Computed values

We ran r²SCAN+DMFT at 600 K with a fixed double counting on Ru2 Ta1 V1 in Fm-3m (double counting: fixed, bands: r2scan, kelvin: 600) and found that its spectral weight on magnetic ions normalised to the total at the poorer edge of the DMFT energy gap, assigned 0 if there is no gap or a broad band sets it is 0.00 %.

When Co4 Si2 Y1 in P4_2/mnm (double counting: fixed, bands: r2scan, kelvin: 600) is calculated with r²SCAN+DMFT at 600 K with a fixed double counting, the spectral weight on magnetic ions normalised to the total at the poorer edge of the DMFT energy gap, assigned 0 if there is no gap or a broad band sets it is 0.00 %.

When Mn1 Ru4 in R-3m (double counting: fixed, bands: pbesol, kelvin: 600) is calculated with PBEsol+DMFT at 600 K with a fixed double counting, the spectral weight on magnetic ions normalised to the total at the poorer edge of the DMFT energy gap, assigned 0 if there is no gap or a broad band sets it is 0.00 %.

When sigma-Ta2Al in P4_2/mnm (double counting: fixed, bands: r2scan, kelvin: 600) is calculated with r²SCAN+DMFT at 600 K with a fixed double counting, the spectral weight on magnetic ions normalised to the total at the poorer edge of the DMFT energy gap, assigned 0 if there is no gap or a broad band sets it is 0.00 %.

We ran PBEsol+DMFT at 600 K with a fixed double counting on Fe8 Nb7 Sb8 in F-43m (double counting: fixed, bands: pbesol, kelvin: 600) and found that its spectral weight on magnetic ions normalised to the total at the poorer edge of the DMFT energy gap, assigned 0 if there is no gap or a broad band sets it is 0.00 %.

When Y2Fe2CoIr in C2/m (double counting: fixed, kelvin: 600) is calculated with PBEsol+DMFT at 600 K with a fixed double counting, the spectral weight on magnetic ions normalised to the total at the poorer edge of the DMFT energy gap, assigned 0 if there is no gap or a broad band sets it is 0.00 %.

We ran r²SCAN+DMFT at 600 K with U = 5.1 eV, J = 0.88 eV and a fixed double counting on CrSi in P213 (u: 5.1, j: 0.88, double counting: fixed, bands: r2scan, kelvin: 600) and found that its spectral weight on magnetic ions normalised to the total at the poorer edge of the DMFT energy gap, assigned 0 if there is no gap or a broad band sets it is 0.00 %.

When ε-niobium mononitride in P6_3/mmc is calculated with PBEsol+DMFT at 600 K, the spectral weight on magnetic ions normalised to the total at the poorer edge of the DMFT energy gap, assigned 0 if there is no gap or a broad band sets it is 0.00 %.

When Co3 Rh5 in P-4m2 (double counting: fixed, bands: r2scan, kelvin: 600) is calculated with r²SCAN+DMFT at 600 K with a fixed double counting, the spectral weight on magnetic ions normalised to the total at the poorer edge of the DMFT energy gap, assigned 0 if there is no gap or a broad band sets it is 0.00 %.

We ran r²SCAN+DMFT at 600 K with a fixed double counting on B2 Ge1 Mn5 in I4/mcm (double counting: fixed, bands: r2scan, kelvin: 600) and found that its spectral weight on magnetic ions normalised to the total at the poorer edge of the DMFT energy gap, assigned 0 if there is no gap or a broad band sets it is 0.00 %.

When Co7 Pd1 in Fm-3m (double counting: fixed, bands: r2scan, kelvin: 600) is calculated with r²SCAN+DMFT at 600 K with a fixed double counting, the spectral weight on magnetic ions normalised to the total at the poorer edge of the DMFT energy gap, assigned 0 if there is no gap or a broad band sets it is 0.00 %.

We ran r²SCAN+DMFT at 600 K with a fixed double counting on ScTa3V2Fe12 in I-4m2 (double counting: fixed, bands: r2scan, kelvin: 600) and found that its spectral weight on magnetic ions normalised to the total at the poorer edge of the DMFT energy gap, assigned 0 if there is no gap or a broad band sets it is 0.00 %.

When Ga2 Ni1 S5 Sc1 in P3m1 (double counting: following, bands: pbesol, kelvin: 600) is calculated with PBEsol+DMFT at 600 K, the spectral weight on magnetic ions normalised to the total at the poorer edge of the DMFT energy gap, assigned 0 if there is no gap or a broad band sets it is 0.00 %.

We ran r²SCAN+DMFT at 600 K on Nb4 O5 in I4/m (double counting: following, bands: r2scan, kelvin: 600) and found that its spectral weight on magnetic ions normalised to the total at the poorer edge of the DMFT energy gap, assigned 0 if there is no gap or a broad band sets it is 0.00 %.

We ran PBEsol+DMFT at 600 K with a fixed double counting on Zr2Ru5Si3 in Cmc21 and found that its spectral weight on magnetic ions normalised to the total at the poorer edge of the DMFT energy gap, assigned 0 if there is no gap or a broad band sets it is 0.00 %.